rev-vdW-DF2 predicts that MgGeO2 (space group P4mm) has a unit cell volume (Z = 3) of 173.0 Å³ and a volume per atom of 14.42 Å³.